## SrTiC [#129]
r2SCAN meta-GGA results
remark: the magnetic order is undecided
magnetic moment per formula unit: 0.14 μB

## LaRu$_3$B$_2$ [#191]
r2SCAN meta-GGA results
magnetic moment per formula unit: 0.00 μB

## RuCo$_5$Cu$_2$ [#71]
GGA-PBEsol results
remark: another spin order may be lower
magnetic moment per formula unit: 7.62 μB

## cadmium(II) sulfate [#63]
r2SCANh results
magnetic moment per formula unit: 0.00 μB

## CaN [C2/m]
r2SCAN meta-GGA results
magnetic moment per formula unit: 0.00 μB

## VNi6Ge [P4/mmm]
r2SCAN meta-GGA results
remark: the magnetic order is undecided
magnetic moment per formula unit: 0.21 μB

## GdRhIn [#189]
GGA-PBE results
magnetic moment per formula unit: 0.00 μB

## Ba$_2$CoTcO$_6$ [#225]
r2SCAN+U results
magnetic moment per formula unit: 2.0 μB

## Ga7RhTi8F48 [P-1]
r2SCAN+U results
remark: the magnetic order is undecided
magnetic moment per formula unit: 8.00 μB

## K3LaU2Te6 [C2/m]
r2SCAN+rVV10 results
magnetic moment per formula unit: 0.00 μB

## Ag5Hf2F13 [P-1]
r2SCAN+rVV10 results
magnetic moment per formula unit: 0.00 μB

## NpPtGa5 [P4/mmm]
r2SCAN meta-GGA results
magnetic moment per formula unit: 0.00 μB

## cotunnite-type SrH2 [Pnma]
HSE06 hybrid DFT results
magnetic moment per formula unit: 0.00 μB

## Ga$_2$GeTe [#122]
HSE06 hybrid DFT results
magnetic moment per formula unit: 0.00 μB

## Gd(C$_2$H$_3$O$_2$)$_2$(HCO$_2$)·2H$_2$O [#11]
r2SCAN+rVV10 results
remark: the magnetic order is undecided
magnetic moment per formula unit: 7.0 μB

## SmMgSi [I4/mmm]
r2SCAN meta-GGA results
remark: 4f moments left out
magnetic moment per formula unit: 0.00 μB

## Cu$_3$Ir$_4$O$_{12}$ [#204]
r2SCAN meta-GGA results
magnetic moment per formula unit: 5.16 μB

## Ba2ZrS4 [Cmce]
r2SCAN meta-GGA results
magnetic moment per formula unit: 0.00 μB

## Cs$_2$HgZnCl$_6$ [#225]
r2SCAN+rVV10 results
magnetic moment per formula unit: 0.00 μB

## SrCu$_2$Ga$_3$ [#191]
r2SCAN meta-GGA results
magnetic moment per formula unit: 0.00 μB

## TiV$_5$ [#65]
r2SCAN meta-GGA results
magnetic moment per formula unit: 0.00 μB

## MoNi$_2$Sn [#225]
DFT-LDA results
remark: another spin order may be lower
magnetic moment per formula unit: 0.51 μB

## ScCrO$_2$F$_2$ [#109]
r2SCAN meta-GGA results
magnetic moment per formula unit: 0.00 μB

## mullite-type YMn₂O₅
HSE06 hybrid DFT results
magnetic moment per formula unit: 0.00 μB

## CoNiCu$_2$ [#65]
GGA-PBE results
remark: another spin order may be lower
magnetic moment per formula unit: 2.06 μB

## TaPt$_{10}$Cu$_4$ [#87]
r2SCAN meta-GGA results
magnetic moment per formula unit: 0.00 μB

## honeycomb lithium iridate
vdW-DF2 results
magnetic moment per formula unit: 0.00 μB

## Ba$_2$MnO$_3$ [#15]
r2SCAN+U results
magnetic moment per formula unit: 0.00 μB

## Cs2NaAlBr6 [Fm-3m]
HSE06 hybrid DFT results
magnetic moment per formula unit: 0.00 μB

## YbPSe$_3$ [#148]
r2SCAN+rVV10 results
magnetic moment per formula unit: 0.00 μB

## Fe2CoNiB4 [Cm]
TM results
remark: another spin order may be lower
magnetic moment per formula unit: 1.79 μB

## La5C2Cl9 [P-1]
r2SCAN meta-GGA results
magnetic moment per formula unit: 0.00 μB